DFT results

According to r2SCAN+rVV10, AgTe in C2/m, #12 has a C46 of 0.5 GPa.
At the r²SCAN level, LaHfCu in P4/nmm shows a C11 of 110 GPa, a C12 of 30.4 GPa, a C13 of 48.7 GPa, a C33 of 89.9 GPa, a C44 of 24.1 GPa and a C66 of 43.1 GPa.
According to r²SCAN, Pd2NbAl in P4/mmm, #123 has a C11 of 287 GPa, a C12 of 118 GPa, a C13 of 163 GPa, a C33 of 251 GPa, a C44 of 114 GPa and a C66 of 58.1 GPa.
According to r2SCAN+rVV10, ZnIn2TeSe3 in P1, #1 has a C45 of -0.7 GPa, a C46 of 0.8 GPa and a C56 of 0.7 GPa.
According to r2SCAN+rVV10, PtGeS4 in C2/m, #12 has a C11 of 36.2 GPa, a C12 of 16.4 GPa, a C13 of 18.0 GPa, a C22 of 180 GPa, a C23 of 45.4 GPa and a C33 of 187 GPa.
At the r²SCAN level, GdHg in Pm-3m, #221 shows a C11 of 88.9 GPa, a C12 of 57.8 GPa and a C44 of 34.9 GPa.
At the r²SCAN level, Sc4SiAsTe2 in P2/m, #10 shows a C44 of 58.7 GPa, a C55 of 58.3 GPa, a C66 of 50.8 GPa, a C15 of -14.6 GPa, a C25 of 14.9 GPa and a C35 of -0.1 GPa.
According to r²SCAN, YMg11Ag in C2/m, #12 has a C44 of 41.9 GPa, a C55 of 31.2 GPa, a C66 of 28.9 GPa, a C15 of 0.3 GPa, a C25 of -3.4 GPa and a C35 of 0.6 GPa.